Computed values

In3Ag4Ca2 in Cmce by DFT-r2SCAN => reflectance at a wavelength of 450 nm 65 %, reflectance at a wavelength of 550 nm 72 %, reflectance at a wavelength of 633 nm 74 %, reflectance at a wavelength of 650 nm 74 %